First-principles data

MACE-MPA-0 (machine-learned potential) gives monoclinic TiSiN$_{2}$O (No. 4) a cell volume V of 144.5 Å³ and a number of formula units Z of 2. PBEsol predicts that monoclinic SnVSe$_{4}$ (No. 7) has a unit-cell volume of 265.3 Å³ and a number of formula units Z of 2. r²SCAN predicts that trigonal InGa$_{5}$N$_{5}$Sb (No. 156) has a unit cell volume of 179.4 Å³ and a number of formula units Z of 1. SCAN predicts that TiPtNiAl (F-43m) has a volume of the unit cell of 217.5 Å³ and a number of formula units Z of 4. SevenNet-l3i5 (machine-learned potential) predicts that MoFe2Pt (I-4m2) has a cell volume V of 109.3 Å³, a number of formula units Z of 2 and a volume per atom of 13.66 Å³. r²SCAN+rVV10 gives Cu2SiSe3 (Cc) a volume of the unit cell (24 atoms) of 489.8 Å³. r²SCAN predicts that tetragonal HfGa$_{2}$ (No. 141) has a unit cell volume of 412.3 Å³ and a number of atoms in the cell of 24. r²SCAN gives tetragonal AgIn$_{8}$ (No. 139) a unit-cell volume of 448.2 Å³ and a number of formula units Z of 2. r²SCAN+SOC gives orthorhombic Nb$_{2}$Ru$_{3}$Al (No. 65) a unit cell volume (12 atoms) of 179.4 Å³. r²SCAN+rVV10 predicts that orthorhombic Sr$_{3}$Hf$_{2}$O$_{7}$ (No. 68) has a volume of the conventional unit cell (Z = 4) of 692.2 Å³. PET-OMAD-S (machine-learned potential) predicts that tetragonal TaN (No. 109) has a conventional cell volume (Z = 4) of 85.27 Å³. MACE-MPA-0 (machine-learned potential) predicts that InTlSe2 (I4/mcm) has a conventional cell volume of 466.6 Å³ and a number of atoms in the cell of 16. PBE gives tetragonal HfNiZn$_{5}$ (No. 123) a cell volume V (7 atoms) of 111.0 Å³. MACE-MPA-0 (machine-learned potential) gives orthorhombic BaPbZr$_{2}$O$_{6}$ (No. 63) a conventional cell volume (Z = 4) of 604.3 Å³. r²SCAN+rVV10 gives Th3AsN3 (R3m) a unit cell volume (hexagonal axes) of 407.2 Å³ and a number of formula units Z of 3. PBEsol gives tetragonal KTaF$_{6}$ (No. 132) a unit cell volume of 274.4 Å³ and a number of formula units Z of 2. r²SCAN+SOC predicts that cubic Rh$_{2}$As (No. 225) has a unit-cell volume (12 atoms) of 184.4 Å³ and a volume per atom of 15.37 Å³. HSE06 predicts that tetragonal ScHfCu$_{4}$ (No. 123) has a unit cell volume (6 atoms) of 91.28 Å³. r²SCAN predicts that Ca3SiO (Pnma) has a cell volume of 414.2 Å³ and a number of atoms in the cell of 20. PBEsol predicts that SrMgPd2Zn2 (P-3m1) has a unit cell volume of 117.9 Å³ and a number of atoms in the cell of 6. r²SCAN+rVV10 gives AlIrBr2Cl4 (C2/c) a unit cell volume (32 atoms) of 756.8 Å³. r²SCAN predicts that trigonal Mg$_{3}$BeGa$_{5}$ (No. 150) has a unit cell volume of 310.3 Å³ and a number of atoms in the cell of 18. PET-OMat-S (machine-learned potential) predicts that rhombohedral Zn$_{2}$SbBr (No. 166) has a unit cell volume (hexagonal axes, Z = 3) of 290.8 Å³. LDA predicts that hcp Cu has a cell volume (2 atoms) of 21.89 Å³.